Calculated properties

DFT (LDA) gives intermetallic TaCoAl2 (space group I4/mmm, No. 139) (remark: not the ground state) a net magnetic moment of 0.12 μB per formula unit.
DFT-r2SCAN gives BaMoAgP3 (barium molybdenum silver phosphide) (space group P-1, No. 2) a magnetic moment per formula unit of 0.00 μB.
r²SCAN+rVV10 gives Rb11Cu4Nb5Te20 (rubidium copper niobium telluride) (space group P1, No. 1) a total magnetic moment per formula unit of 0.00 μB.
DFT-HSE06 gives Cu3SbS3 (space group R3c, No. 161) a net moment of 0.00 μB/formula unit.
DFT-r2SCAN gives Cr2ZrO4 (chromium zirconium oxide) (space group I41/a, No. 88) a magnetic moment per formula unit of 0.00 μB.
HSEsol gives Mn4OsGe (manganese osmium germanide) (space group Cmmm, No. 65) (remark: another spin order may be lower) a magnetic moment of 15.03 μB/formula unit.
DFT-PBEsol gives intermetallic Nb4Mn6ZnGa (space group P-3m1, No. 164) (remark: the magnetic order is undecided) a net moment of 1.84 μB/formula unit.
DFT-r2SCAN predicts that HgIn2Se4 (space group I-4) has a total spin moment per formula unit of 0.00 μB.
DFT-r2SCAN gives Mn2PtGe (manganese platinum germanide) (space group P4/mmm, No. 123) a magnetic moment of 0.00 μB/formula unit.
rVV10 predicts that intermetallic AuCu2Co (space group F-43m, No. 216) (remark: another spin order may be lower) has a net magnetic moment of 1.59 μB per formula unit.
r²SCAN+rVV10 predicts that Na2In2GeSe6 (space group Cc) has a net moment per formula unit of 0.00 μB.
r²SCAN+rVV10 predicts that CsAuSiSe3 (space group C2/m, No. 12) has a net moment per formula unit of 0.00 μB.